Simulation summary

When electrons in Cs2SiS3 (C2/m) is calculated with r2SCAN + SOC, the thermopower at 900 K for a doping level of 1e+18 cm⁻³ is -686 μV K⁻¹, the thermopower at 900 K for a doping level of 1e+19 cm⁻³ is -487 μV K⁻¹, the thermopower at 900 K for a doping level of 1e+20 cm⁻³ is -290 μV K⁻¹ and the thermopower at 900 K for a doping level of 1e+21 cm⁻³ is -102 μV K⁻¹.